Task: estimate the r2SCAN meta-GGA result for Hf2Ti3In2 (C2/m).
Answer: volume scaling exponent of the magnetic moment 1.90 and bulk modulus 102 GPa

Q: What does r2SCAN meta-GGA give for Co2 P2 Zr1 (I4/mmm)?
A: The volume scaling exponent of the magnetic moment is 1.53 and the bulk modulus is 205 GPa.

Q: What does r2SCAN meta-GGA give for Fe5 Ni2 (I4/mmm)?
A: The volume scaling exponent of the magnetic moment is 0.55 and the bulk modulus is 184 GPa.

Task: estimate the r2SCAN meta-GGA result for Co3 Ge1 Mg2 (P63/mmc).
Answer: volume scaling exponent of the magnetic moment 0.73 and bulk modulus 121 GPa

Task: estimate the r2SCAN meta-GGA result for N1 Nb1 Pt1 Ti2 (P4/mmm).
Answer: volume scaling exponent of the magnetic moment 2.12 and bulk modulus 225 GPa

Q: What does r2SCAN meta-GGA give for Ruddlesden-Popper K3Cu2F7?
A: The volume scaling exponent of the magnetic moment is 0.11 and the bulk modulus is 59.6 GPa.

Q: What does r2SCAN meta-GGA give for Mn2 Si2 Sm1 (I4/mmm) (remark: 4f moments left out)?
A: The volume scaling exponent of the magnetic moment is 0.85 and the bulk modulus is 93.6 GPa.

Q: What does r2SCAN meta-GGA give for Mg1 Rh3 V2 (P4/mmm)?
A: The volume scaling exponent of the magnetic moment is 2.03 and the bulk modulus is 173 GPa.

Task: estimate the r2SCAN meta-GGA result for Al4 Eu1 Ir1 Si2 (P4/mmm).
Answer: volume scaling exponent of the magnetic moment -0.03 and bulk modulus 103 GPa

Q: What does r2SCAN meta-GGA give for Cr3FeAs4 (P2/m)?
A: The volume scaling exponent of the magnetic moment is 0.74 and the bulk modulus is 99.6 GPa.

Task: estimate the r2SCAN meta-GGA result for Au1 F8 Pd2 (C2/m).
Answer: volume scaling exponent of the magnetic moment -0.28 and bulk modulus 37.5 GPa

Task: estimate the r2SCAN meta-GGA result for Cr2 Fe1 Ga1 N1 (P4/mmm).
Answer: volume scaling exponent of the magnetic moment 1.18 and bulk modulus 127 GPa

Task: estimate the r²SCAN+U result for ZnCo(HPO3)2·5H2O (P-1).
Answer: volume scaling exponent of the magnetic moment -0.01 and bulk modulus 26.3 GPa

Task: estimate the r2SCAN meta-GGA result for Li1 Pd7 (Fm-3m).
Answer: volume scaling exponent of the magnetic moment 4.89 and bulk modulus 160 GPa

Q: What does r2SCAN meta-GGA give for Co2 Ga1 Tm6 (Immm) (remark: 4f moments left out)?
A: The volume scaling exponent of the magnetic moment is 9.82 and the bulk modulus is 62.8 GPa.

Task: estimate the r2SCAN meta-GGA result for Co2 Ga1 La1 N1 (Cmcm).
Answer: volume scaling exponent of the magnetic moment 1.67 and bulk modulus 121 GPa

Q: What does r2SCAN meta-GGA give for Cr1 Ni2 Pd1 (P4/mmm)?
A: The volume scaling exponent of the magnetic moment is 1.40 and the bulk modulus is 174 GPa.

Task: estimate the r2SCAN meta-GGA result for Ni5 Pd1 (Pmmn).
Answer: volume scaling exponent of the magnetic moment 0.63 and bulk modulus 208 GPa

Q: What does r2SCAN meta-GGA give for H7 Mg1 Nd1 Ni4 (F-43m) (remark: 4f moments left out)?
A: The volume scaling exponent of the magnetic moment is 2.46 and the bulk modulus is 116 GPa.

Task: estimate the r2SCAN meta-GGA result for Cr3 Ge1 N1 (Cmcm).
Answer: volume scaling exponent of the magnetic moment 1.07 and bulk modulus 126 GPa

Task: estimate the r2SCAN meta-GGA result for Se6 Ta3 Ti1 (P6322).
Answer: volume scaling exponent of the magnetic moment 1.65 and bulk modulus 83.7 GPa

Task: estimate the r2SCAN meta-GGA result for Fe1 Rh5 Sc6 (Immm).
Answer: volume scaling exponent of the magnetic moment 4.65 and bulk modulus 140 GPa

Q: What does r2SCAN meta-GGA give for Cu1 N1 Sc3 (Cmcm)?
A: The volume scaling exponent of the magnetic moment is 0.30 and the bulk modulus is 108 GPa.

Task: estimate the r2SCAN meta-GGA result for Ti3Si (P42/n).
Answer: volume scaling exponent of the magnetic moment 3.08 and bulk modulus 132 GPa